Simulation summary

Calculations on C₂H₅NO₂ [P2₁, No. 4] (under 4 GPa pressure) with r2SCAN+D3(BJ) yield an enthalpy relative to the P31 structure of -0.490 meV/atom.